First-principles data

As measured, La(IO3)3 (phase not stated) has a formation enthalpy of -334 kcal/mol (298 K). We ran r2SCAN meta-GGA on La(IO3)3 [Cc] and found that its heat of formation is -1.06 eV/atom.
We ran r²SCAN+rVV10 with HSE06 band edges on a holmium vacancy in orthorhombic CdHoCsTe3 [Cmcm, #63] (remark: further charges may be stable) and found that its N_unpaired (excluding 4f, q = +1) is 0.00, its N_unpaired (excluding 4f, q = -1) is 0.00, its N_unpaired (excluding 4f, q = -2) is 1 and its N_unpaired (excluding 4f, q = -3) is 0.00.
When orthorhombic Al4PAs3 [Pmm2, #25] is calculated with r²SCAN0, the theoretical electronic band gap is 2.85 eV.
When CsGdMo2O8 [P2/c] is calculated with r2SCAN meta-GGA, the E_hull is 0.0 meV atom⁻¹, the cohesive energy per atom is 5.85 eV/atom and the crystal density is 5.12 g/cm³.
We ran r2SCAN meta-GGA on rhombohedral Sn3PS4F3 [R3, #146] (remark: signs depend on the cell's orientation) and found that its r51^ion is -5.74 pm/V, its r13^ion is -2.48 pm/V, its r11^ion is 2.21 pm/V, its r22^ion is -2.44 pm/V, its r33^ion is -2.54 pm/V and its r41^ion is 0.82 pm/V.
When sulfur substituting for selenium (next to 3 Cr and 1 Mn) in tetragonal MnCr4AgSe8 [I-4m2, #119] (substitution level 1/16) is calculated with DFT (PBEsol), the ΔE_sub is -0.30 eV.
We ran r2SCAN meta-GGA on Ni6Sn2P [P-62m] and found that its EFG tensor eigenvalue V_zz for Sn is 11.8 ×10²¹ V/m², its η of the EFG at Sn is 0.00, its EFG tensor eigenvalue V_zz for P is -0.74 ×10²¹ V/m² and its η of the EFG at P is 0.00.
When ZnSe(110) [F-43m] covered by AlAs(110) [F-43m] is calculated with r²SCAN+rVV10, the interfacial work of separation is 1.53 J/m^2, the shortest nearest-neighbor distance across the interface is 2.40 Å and the interface dipole Δ is 0.109 eV.
We ran r2SCAN meta-GGA on tetragonal RhNiYGe2 [P4/nmm, #129] and found that its shear modulus is 71.4 GPa, its elastic modulus is 184 GPa, its Poisson ratio (ν) is 0.29, its crystal density is 7.99 g/cm³, its B is 145 GPa and its Ranganathan–Ostoja-Starzewski anisotropy index is 0.06.
We ran SevenNet-0 (machine-learned potential) on cubic AlFeMnW [F-43m, #216] and found that its heat of formation is -0.30 eV/atom.
When hexagonal GaZn5 [P-62m, #189] is calculated with r2SCAN meta-GGA, the EFG tensor eigenvalue V_zz for Ga is 9.38 ×10²¹ V/m², the η of the EFG at Ga is 0.00, the magnitude of the Ga quadrupole coupling constant is 38.8 MHz and the highest ν_NQR(Ga) is 19.4 MHz.
When the (10-11) face of rhombohedral ZrYAs2 [R-3m, #166] (top layer half a plane of Y, then As) is calculated with r2SCAN meta-GGA, the work function is 2.60 eV.